Calculated properties

formula; space group; method; average electron effective mass [m₀]
F6 Mo1 Rb1 Sr1; Imma; r²SCAN+U; 1.30